According to r2SCAN + spin-orbit coupling, hole carriers in KHoS₂ (R3̄m, rhombohedral) has a Seebeck coefficient at 600 K and a carrier concentration of 1e+18 cm⁻³ of 630 uV/K, a Seebeck coefficient at 600 K and a carrier concentration of 1e+19 cm⁻³ of 433 uV/K, a Seebeck coefficient at 600 K and a carrier concentration of 1e+20 cm⁻³ of 248 uV/K and a Seebeck coefficient at 600 K and a carrier concentration of 1e+21 cm⁻³ of 101 uV/K.
At the DFT (r2SCAN) level, YRh₆Ge₄ (P6̄m2, hexagonal) shows an unscreened Drude plasma energy of 3.14 eV, a minimum Drude plasma frequency over polarization directions of 2.96 eV, a first (lowest) plasmon energy of 19.00 eV, an opaque-surface solar absorptance α_sol of 45 %, a luminous transmittance T_lum for a 10 nm thin film of 23 % and a width of the hyperbolic region of 0.00 eV.